Computed values

Al<sub>2</sub>B<sub>4</sub>N<sub>3</sub>P<sub>3</sub> [Amm2] / LDA / cell volume (Z = 2): 318.7 Å³
Sr<sub>2</sub>PtO<sub>8</sub>H<sub>8</sub> [P2<sub>1</sub>/c] / HSE06 / cell volume (38 atoms): 366.3 Å³ / volume per atom: 9.640 Å³
Ru<sub>2</sub>GaV [P4/mmm] / MACE-MPA-0 (machine-learned potential) / cell volume: 54.81 Å³ / number of atoms in the cell: 4
CoMoSi [F-43m] / r2SCAN / cell volume: 167.9 Å³ / number of formula units Z: 4
Al<sub>3</sub>In<sub>3</sub>P<sub>3</sub>Sb<sub>2</sub>As [Aem2] / r2SCAN / cell volume: 1247 Å³ / number of formula units Z: 4
Rh [I4/mmm] / GFN1-xTB (tight binding) / cell volume (2 atoms): 29.08 Å³
Mo<sub>2</sub>YLaN<sub>6</sub> [Pbcn] / r2SCAN / cell volume (Z = 4): 619.2 Å³ / volume per atom: 15.48 Å³
ScY<sub>2</sub>Se<sub>4</sub> [Imma] / r2SCAN+rVV10 / cell volume (Z = 4): 699.4 Å³
WMoO6 [P4/mmm] / PBE / cell volume (8 atoms): 112.1 Å³
HfSnO<sub>4</sub> [Cmmm] / PBEsol / cell volume (Z = 2): 148.4 Å³
CoEuLaH<sub>6</sub> [F-43m] / r2SCAN / cell volume (Z = 4): 387.7 Å³
Al<sub>5</sub>P<sub>4</sub>Sb [I-4] / GFN1-xTB (tight binding) / cell volume: 437.2 Å³ / number of formula units Z: 2
Al<sub>2</sub>Ga<sub>3</sub>InP<sub>6</sub> [Pmm2] / r2SCAN / cell volume: 254.0 Å³ / number of formula units Z: 1
Mn<sub>4</sub>AsCl<sub>5</sub> [P2/m] / r2SCAN+U+rVV10 / cell volume: 218.0 Å³ / number of formula units Z: 1 / volume per atom: 21.80 Å³
ordered Hf<sub>0.4</sub>Zr<sub>0.6</sub>C [C2/m] / SevenNet-0 (machine-learned potential) / cell volume: 258.7 Å³ / number of atoms in the cell: 20 / volume per atom: 12.93 Å³
IrMo [Pm-3m] / PET-OMAD-S (machine-learned potential) / cell volume: 30.02 Å³ / number of atoms in the cell: 2